Simulation summary

At the GGA-PBEsol level, Sc4P3N [Pm-3m] (remark: doubtful: the cell and its end members may not have kept one structure) shows an energy of mixing ΔE_mix (reference states: ScN and ScP, both in space group Fm-3m) of 268.3 meV atom⁻¹.